{"compound": "MnCuSrGe2", "space_group": "I-4m2", "system": "+3% [001] uniaxial strain", "method": "TM", "remark": "doubtful: the cell isn't fully relaxed", "V/N [Å³/atom]": 18.8}
{"compound": "ZnCd3HgTe5", "space_group": "R3m", "method": "DFT-HSE06", "computed bandgap energy [eV]": 1.04}
{"compound": "Cu5Pd4B", "space_group": "C2/m", "method": "DFT-r2SCAN", "modulus of rigidity [GPa]": 31.7, "E [GPa]": 89.4, "negative ratio of transverse to axial strain": 0.41, "density [g/cm^3]": 9.85, "bulk modulus (K) [GPa]": 163, "elastic anisotropy (universal index)": 5.8}
{"compound": "Mg5Te4Se", "space_group": "P3m1", "method": "r2SCAN+rVV10", "density [g/cm^3]": 3.71, "energy above the lowest-energy combination of other phases [meV/atom]": 19, "E_coh per atom [eV atom⁻¹]": 3.28}
{"compound": "Ag2PdF8", "space_group": "C2/m", "method": "DFT-r2SCAN", "formation enthalpy [eV atom⁻¹]": -1.36}
{"compound": "CoBa3Sb2O9", "space_group": "P63/mmc", "method": "r2SCAN+U", "percent change in lattice parameter a per 1% change in volume": 0.35, "percent change in lattice parameter c per 1% change in volume": 0.30}
{"compound": "PdBa2O2Cl2", "space_group": "I4/mmm", "method": "r2SCAN+rVV10", "modulus of rigidity [GPa]": 33, "E [GPa]": 86}
{"compound": "BaSi6ON8", "space_group": "Imm2", "system": "interstitial H", "method": "r2SCAN with HSE06 band edges", "trap level Et − Ev (−1/+1) [eV]": 3.10, "trap depth Ec − Et (−1/+1) [eV]": 2.52}